1. monoclinic Lu<sub>2</sub>O<sub>3</sub>: harmonic phonons in HSE06 (as a correction to r²SCAN's) mean phonon frequency by HSE06 306 cm⁻¹, zero-point energy by HSE06 56.9 meV per atom, lowest phonon among the waves that double the cell (negative if imaginary) by HSE06 39 cm⁻¹, top of the phonon spectrum by HSE06 648 cm⁻¹, root-mean-square displacement of O along one axis at 0 K by HSE06 0.0547 Å, mean force constant of O by HSE06 179 N/m
2. pyroxene-type BiGaO<sub>3</sub>: harmonic phonons in HSE06 (as a correction to r²SCAN's) mean phonon frequency by HSE06 320 cm⁻¹, zero-point energy by HSE06 59.6 meV per atom, lowest phonon among the waves that double the cell (negative if imaginary) by HSE06 6 cm⁻¹, top of the phonon spectrum by HSE06 750 cm⁻¹, mean force constant of O by HSE06 200 N/m, mean frequency of O's phonons by HSE06 416 cm⁻¹